When ZnCa₂Ge₃ in Pmm2 is calculated with r²SCAN, the energy above hull is 64 meV/atom, the cohesive energy is 3.41 eV/atom, the states at Fermi level is 0.28 per eV per atom, the unenhanced Sommerfeld coefficient is 3.96 mJ/(mol K²) and the density is 4.53 g/cm³.